Simulation summary

With r2SCAN+U, we obtain for MnCrF5 in C2/c a site-averaged Mn spin moment (incl. induced contributions) of 5 μ_B and a site-averaged Cr spin moment (incl. induced contributions) of 3 μ_B.
Calculations on Immm Ti3B4(001) on Pnma YF3(010) with r2SCAN+rVV10 yield a shortest nearest-neighbour distance across the interface of 2.08 Å and an interfacial dipole of 1.11 eV.
With r2SCAN, we obtain for Mg2Sn3O8 in P6_3mc (remark: without LO-TO splitting) a maximum zone-center phonon frequency (no LO-TO splitting) of 675 1/cm.
With r2SCAN, we obtain for the (0001) surface of Ba2InAlO5 in P63/mmc (ending in half a plane of BaO over Al, from the bulk band edges) a surface electron affinity (EA) of 1.91 eV.